Calculated properties

| compound | space group | functional | result |
|---|---|---|---|
| Ag1 Cu1 Ta2 | P4mm | DFT (PBEsol) | cell volume V 64.22 Å³; number of atoms in the cell 4 |
| Cd2 Hg1 Te4 Zn1 | P3m1 | DFT (PBEsol) | unit cell volume 261.0 Å³; number of formula units Z 1 |
| Sb2 Sn1 Sr1 Zn1 | Cmc2₁ | PET-MAD-S 1.6 (machine-learned potential) | volume of the unit cell (Z = 4) 585.3 Å³; volume per atom 29.27 Å³ |
| Al4 As3 P1 | Cm | SevenNet-l3i5 (machine-learned potential) | volume of the unit cell 363.7 Å³; number of formula units Z 2 |
| Ag1 Au1 Ca2 Pb4 | P4̄m2 | PET-OMat-S (machine-learned potential) | unit cell volume 217.5 Å³; number of atoms in the cell 8 |
| Cu1 In1 Ti1 Zn1 | Pmmm | DFT (PBEsol) | volume of the unit cell (4 atoms) 62.34 Å³ |
| Ga1 Li1 Mg1 Te4 Zn1 | I4̄ | HSE06+D3 | conventional cell volume 459.5 Å³; number of atoms in the cell 16 |
| C2 Ta1 Zr2 | R3̄m | r2SCAN meta-GGA | unit-cell volume (hexagonal axes) 218.6 Å³; number of formula units Z 3; volume per atom 14.57 Å³ |
| sodium azide (NaN₃) | C2/m | rev-vdW-DF2 | unit-cell volume 113.1 Å³; number of atoms in the cell 8 |
| Br1 F2 Rb1 | R3̄m | r2SCAN+D3(BJ) | volume of the conventional unit cell (hexagonal axes, 12 atoms) 317.7 Å³ |
| CuAl | Amm2 | r2SCAN meta-GGA | unit cell volume (12 atoms) 175.5 Å³ |
| Ag1 Th2 | I4/mcm | DFT (PBEsol) | cell volume (Z = 4) 321.3 Å³; volume per atom 26.77 Å³ |
| SrAu2TiO4 | C2/c | HSE06 hybrid DFT | cell volume V 482.9 Å³; number of atoms in the cell 32 |
| Mo3 S2 Se4 Ta1 Te2 | P3m1 | rev-vdW-DF2 | volume of the conventional unit cell (12 atoms) 252.4 Å³; volume per atom 21.03 Å³ |
| Bi1 Lu23 O48 Sr12 | Cm | r2SCAN meta-GGA | volume of the conventional unit cell (Z = 2) 2382 Å³; volume per atom 14.18 Å³ |
| Sn2AsP | R3m | rev-vdW-DF2 | volume of the unit cell (hexagonal axes) 335.2 Å³; number of formula units Z 3 |
| Co3 Mn1 Ni2 Pd2 | P4̄m2 | PET-OMat-S (machine-learned potential) | unit cell volume 99.06 Å³; number of formula units Z 1; volume per atom 12.38 Å³ |
| Co4 Ni5 Pt4 Rh1 | Pm | SevenNet-l3i5 (machine-learned potential) | unit cell volume 179.0 Å³; number of formula units Z 1 |
| Ga2 S1 Se1 | P3̄m1 | PET-OMAD-S+D3(BJ) (machine-learned potential) | unit cell volume 172.4 Å³; number of formula units Z 2 |
| Ag2 Nb4 O11 | Cc | HSE06 hybrid DFT | unit cell volume (68 atoms) 830.3 Å³ |
| HfZrMo4 | F-43m | r2SCAN meta-GGA | conventional cell volume (24 atoms) 434.2 Å³ |
| Co2 Cu1 Mn1 N1 | P4/mmm | HSE06 hybrid DFT | unit cell volume (5 atoms) 57.14 Å³ |
| Mo1 S4 Se2 Ti2 | P3m1 | r2SCAN+rVV10 | unit cell volume 183.7 Å³; number of formula units Z 1; volume per atom 20.41 Å³ |
| mottramite (lead copper vanadate hydroxide) | - | r2SCAN meta-GGA | unit cell volume 429.8 Å³; number of atoms in the cell 36 |
| aluminum fluoride (AlF₃) | Pm3̄m | SevenNet-0 (machine-learned potential) | unit cell volume (4 atoms) 48.00 Å³ |
| Au1 Rh1 Th2 | Fm3̄m | r2SCAN meta-GGA | volume of the unit cell (16 atoms) 385.8 Å³ |
| Ni1 Se4 Sn1 | Imma | r2SCAN meta-GGA | unit cell volume 575.8 Å³; number of formula units Z 4 |
| Cu1 Hf4 Si1 | P4/mcc | r2SCAN meta-GGA | volume of the unit cell 222.2 Å³; number of formula units Z 2 |
| ZnBi2SnO6 | R3 | SevenNet-0 (machine-learned potential) | unit cell volume (hexagonal axes) 419.8 Å³; number of formula units Z 3 |
| cadmium hafnate (CdHfO₃) | Cmcm | HSE06 hybrid DFT | unit cell volume 246.0 Å³; number of formula units Z 4 |
| Li1 Nb1 Os1 Pb1 | F4̄3m | rev-vdW-DF2 | cell volume V (Z = 4) 272.1 Å³ |
| Ni2 O5 Zn1 Zr1 | Pc | r2SCAN+U | cell volume V (72 atoms) 761.0 Å³ |